Simulation summary

Ir3 La2 Si4 Ta1 in P4̄m2, no. 115; r2SCAN meta-GGA; La 5d electron count per atom (filled states): 2.2; occupied La 5d band center relative to the Fermi level: -2.94 eV; La 4f electron count per atom (filled states): 0.2; occupied La 4f band center relative to the Fermi level: -1.90 eV; Ta 5d electron count per atom (filled states): 4.0; occupied Ta 5d band center relative to the Fermi level: -2.45 eV
C1 O4 Sn2 in P2₁2₁2₁, no. 19; r2SCAN meta-GGA; Sn 5s electron count per atom (filled states): 1.7; centre of gravity of the occupied Sn 5s states with respect to the top of the valence band: -3.66 eV; Sn 5p electron count per atom (filled states): 1.1; centre of gravity of the occupied Sn 5p states with respect to the top of the valence band: -2.81 eV; C 2p electron count per atom (filled states): 1.4; centre of gravity of the occupied C 2p states with respect to the top of the valence band: -7.17 eV
Ag1 La2 Zr1 in P4/mmm, no. 123; r2SCAN meta-GGA; La 5d electron count per atom (filled states): 2.4; occupied La 5d band center relative to the Fermi level: -1.26 eV; La 4f electron count per atom (filled states): 0.1; occupied La 4f band center relative to the Fermi level: -0.88 eV; Zr 4d electron count per atom (filled states): 2.9; occupied Zr 4d band center relative to the Fermi level: -0.80 eV
YAgW2O8 in C2/m; r2SCAN meta-GGA; O 2p electron count per atom (filled states): 4.8; centre of gravity of the occupied O 2p states with respect to the top of the valence band: -2.94 eV